First-principles data

Task: estimate the DFT-r2SCAN result for CaP2S6 (space group C2/c, No. 15) (at 600 kelvin).
Answer: κL along a 0.58 W/(m K), lattice contribution to the b-axis thermal conductivity 0.58 W/(m K) and κL along c 1.0 W/(m K)

Task: estimate the r2SCAN+rVV10 result for EuLuCuTe3 (space group Cmcm).
Answer: net magnetization 1.17 μB per atom

Q: What does r2SCAN+rVV10 give for Tl3Mn2HfSe6 (space group C2/m, No. 12)?
A: The (ρλ)_max (worst transport axis) is 75.5 ×10⁻¹⁶ Ω m² and the transport spin polarization Pt is 53 %.

Task: estimate the DFT-r2SCAN result for BaRh2Zn2 (space group I4/mmm, No. 139).
Answer: reflectance trough wavelength 720 nm and reflectance at the dip minimum 46 %

Task: estimate the DFT-r2SCAN result for VAgAu2 (space group P4/mmm).
Answer: V 3d PDOS at EF (states/eV/V atom) 0.91, Ag 4d PDOS at EF (states/eV/Ag atom) 0.035 and Au 5d PDOS at EF (states/eV/Au atom) 0.094

Q: What does DFT-PBEsol give for monoclinic Y2O3 (space group C2/m, No. 12) (strained +2.25% in shear between [100] and [010])?
A: The lowest Γ-point phonon frequency excluding acoustic modes (imaginary reported as negative) is 89.97 cm-1, the average ε∞ is 4.412 and the orientationally averaged refractive index in the long-wavelength limit is 2.101.
When unstrained Y2O3 (B, C2/m) is measured, the refractive index is 1.97 (at 589 nm). When unstrained Y2O3 (Ia-3) is measured, the electronic permittivity is 3.7 (square of refractive index).

Task: estimate the DFT-r2SCAN result for La2MgO2Se2 (space group P-4m2, No. 115).
Answer: valence-band separation Ev1 − Ev2 0.00 eV

Q: What does r2SCAN with HSE06 band edges give for a zinc-on-magnesium antisite (Zn_{Mg}) in Mg2ZnS3 (space group Cc, No. 9) (Wyckoff position 4a at (0.0, 0.25, 0.5), chemical potentials most favourable to the defect)?
A: The formation energy in the +2 charge state with the Fermi level at the valence band maximum is 0.34 eV and the formation energy in the 0 charge state with the Fermi level at the valence band maximum is -0.01 eV.

Task: estimate the DFT-r2SCAN result for ZrTiO4 (space group I41/a).
Answer: E_hull 13 meV per atom, atomisation energy per atom 7.14 eV per atom and ρ 5.23 g/cm^3
In experiments on ZrTiO4 (orthorhombic, Pbcn), the density is 5.15 g/cm³ (theoretical density from unit cell).

Task: estimate the r2SCAN with HSE06 band edges result for a nitrogen-on-oxygen substitution (N_{O}) in geikielite (MgTiO3) (space group R-3, No. 148).
Answer: charge-state transition level (0/−1) referenced to the VBM 2.29 eV and charge-state transition level (0/−1) under the CBM 3.02 eV

Q: What does DFT-r2SCAN give for TiRh2Cu (space group Pmmn, No. 59)?
A: The V/N is 13.6 A^3/atom.

Task: estimate the r2SCAN with HSE06 band edges result for Sn-site Nd in Al$_{4}$SnO$_{7}$ (space group Pmn2$_{1}$) (remark: further charges may be stable).
Answer: spectral width of the emission at room temperature (h⁺ capture, initial q = 0) 0.73 eV